First-principles data

Q: What does r2SCAN give for Mg3CaH4As4 (space group P2) (remark: doubtful: it relaxed to a cell whose proportions differ from the given one's by over 8%)?
A: The lowest ω_opt(Γ) (< 0 if imaginary) is 69.22 cm-1.

Q: What does HISS give for GaRe3 (space group Fm-3m) (keeping the Mn3Ga lattice)?
A: The lowest ω_opt(Γ) (< 0 if imaginary) is -110.9 cm-1.

Q: What does PBEsol give for Ag3Ti2 (space group C2/m)?
A: The lowest ω_opt(Γ) (< 0 if imaginary) is 115.0 cm-1.

Q: What does LDA give for AgAuCl6 (space group P312)?
A: The lowest ω_opt(Γ) (< 0 if imaginary) is 61.35 cm-1.

Task: estimate the PET-OMAD-S (machine-learned potential) result for Pd4NbTi (space group Pmmm).
Answer: lowest ω_opt(Γ) (< 0 if imaginary) 70.17 cm-1

Task: estimate the SevenNet-0+D3(BJ) (machine-learned potential) result for LiZrRuSb (space group F-43m).
Answer: lowest ω_opt(Γ) (< 0 if imaginary) 112.3 cm-1

Task: estimate the HSE06+D3 result for ZnBaAsI (space group R-3m).
Answer: lowest ω_opt(Γ) (< 0 if imaginary) 26.22 cm-1

Q: What does HSE06 give for LaAgO2 (space group R-3m)?
A: The lowest ω_opt(Γ) (< 0 if imaginary) is 84.94 cm-1.

Q: What does PET-OMAD-S (machine-learned potential) give for V2MoB6 (space group P6/mmm)?
A: The lowest ω_opt(Γ) (< 0 if imaginary) is 181.1 cm-1.

Q: What does PBEsol give for LaPO4 (space group I41/a)?
A: The lowest ω_opt(Γ) (< 0 if imaginary) is 98.22 cm-1, the mean electronic dielectric constant ε∞ is 3.814, the polarization-averaged long-wavelength refractive index is 1.953 and the birefringence Δn (ne − no) is -0.001.
As measured, LaPO4 (monazite, P21/c) has a refractive index of 1.785 (at 589 nm, least principal value).

Q: What does PET-OMat-S (machine-learned potential) give for BaLi2I4 (space group C2/m)?
A: The lowest ω_opt(Γ) (< 0 if imaginary) is 19.38 cm-1.

Q: What does r2SCAN give for Sc2SiTe (space group R-3m) (+1% biaxial strain in the (10-10) plane)?
A: The lowest ω_opt(Γ) (< 0 if imaginary) is 127.8 cm-1.